{"formula": "Lu27In7ZrN35H", "sg": "#1", "xc": "r2SCAN", "unit-cell volume (71 atoms) [Å³]": 921.6, "volume per atom [Å³]": 12.98}
{"formula": "In5PAs4", "sg": "#8", "xc": "PBEsol", "volume of the unit cell [Å³]": 553.2, "number of formula units Z": 2, "volume per atom [Å³]": 27.66}
{"formula": "Li2O", "sg": "Fm-3m", "xc": "PBEsol", "volume of the unit cell [Å³]": 95.88, "number of atoms in the cell": 12}
{"formula": "AgNi4Sn", "sg": "#216", "xc": "HSE06", "cell volume V [Å³]": 315.2, "number of formula units Z": 4}
{"formula": "Pt4CuAl3", "sg": "#47", "xc": "PBEsol", "volume of the unit cell [Å³]": 111.9, "number of atoms in the cell": 8}
{"formula": "Ir6AgNi", "sg": "#187", "xc": "PBEsol", "conventional cell volume [Å³]": 112.3, "number of formula units Z": 1}
{"formula": "Co2Al5", "sg": "#194", "xc": "PBEsol", "unit cell volume (28 atoms) [Å³]": 377.2}
{"formula": "La2CoNiO6", "sg": "#148", "xc": "r2SCAN", "volume of the conventional unit cell (hexagonal axes, 30 atoms) [Å³]": 340.3}
{"formula": "BaPbTi2O6", "sg": "#99", "xc": "MACE-MPA-0+D3(BJ) (machine-learned potential)", "unit cell volume [Å³]": 127.8, "number of formula units Z": 1}
{"formula": "Au3Cu2In", "sg": "#187", "xc": "LDA", "cell volume V (Z = 1) [Å³]": 93.96}
{"formula": "orthorhombic BaCl2", "sg": "Pnma", "xc": "PBEsol", "volume of the conventional unit cell [Å³]": 340.1, "number of formula units Z": 4, "volume per atom [Å³]": 28.35}
{"formula": "lanthanum(III) fluoride", "sg": "#194", "xc": "r2SCAN+rVV10", "volume of the unit cell (Z = 2) [Å³]": 108.7}